First-principles data

hexagonal intermetallic BaCu2 (space group #191) by r2SCAN meta-GGA => unit cell volume 73.62 Å³, number of formula units Z 1, volume per atom 24.54 Å³
orthorhombic intermetallic AgCu4PtSn2 (space group #25) by r2SCAN meta-GGA => volume of the conventional unit cell (Z = 1) 122.0 Å³
rhombohedral Ba2NiPtO6 (barium nickel platinum oxide) (space group #166) by r2SCAN+U => cell volume (hexagonal axes, Z = 6) 822.0 Å³
orthorhombic bismuth selenoiodide (space group #62) by HSE06 hybrid DFT (remark: it relaxed far from the starting structure) => unit cell volume 438.1 Å³, number of atoms in the cell 12
AgBSe2 (space group Pna21) by r2SCAN+rVV10 => unit-cell volume 305.4 Å³, number of formula units Z 4, volume per atom 19.09 Å³
orthorhombic Cu3AsSe2S2 (space group #35) by PET-MAD-S 1.6 (machine-learned potential) => unit cell volume 314.4 Å³, number of atoms in the cell 16
orthorhombic intermetallic Ti6RhCu (space group #65) by PET-OMat-S (machine-learned potential) => unit cell volume 254.4 Å³, number of formula units Z 2
tetragonal lithium metaarsenite (space group #129) by rev-vdW-DF2 => unit cell volume 89.19 Å³, number of formula units Z 2